DFT results

Crystal & Symmetry & System & Functional & Result \\
\hline
TiNbCAs & P6$_{3}$mc & - & DFT-r2SCAN & resistivity times mean free path along worst axis 35.7 ×10⁻¹⁶ Ω m² \\
cubic ZrIr$_{3}$(111) on top of hexagonal Ru(10$\bar{1}$1), lattice match 2 & - & - & r2SCAN+rVV10 & work of separation 5.70 J/m²; shortest distance across 2.53 Å; contact potential -0.218 eV \\
Sc$_{8}$Mg & Fmmm & - & DFT-r2SCAN & formation energy 0.05 eV/atom \\
rutile GeO$_{2}$ & - & complex of F incorporated on the O sublattice and the O vacancy & DFT-HSE06 & metastable transition level above valence band (+3/+2) 2.46 eV; metastable transition level below conduction band (+3/+2) 1.28 eV; metastable transition level above valence band (+2/+1) 1.83 eV; metastable transition level below conduction band (+2/+1) 1.91 eV \\